Q: What does PBE give for GaAlAsSb [P3m1]?
A: The volume of the conventional unit cell is 214.8 Å³ and the number of formula units Z is 2.

Task: estimate the CHGNet 0.3.0 (machine-learned potential) result for fcc copper.
Answer: cell volume V 47.32 Å³, number of atoms in the cell 4 and volume per atom 11.83 Å³

Task: estimate the rev-vdW-DF2 result for Ge$_5$Sb$_2$Se$_8$ [Cm].
Answer: cell volume V 729.6 Å³, number of atoms in the cell 30 and volume per atom 24.32 Å³

Task: estimate the LDA result for W$_3$Ag [P2/m].
Answer: conventional cell volume 62.26 Å³ and number of formula units Z 1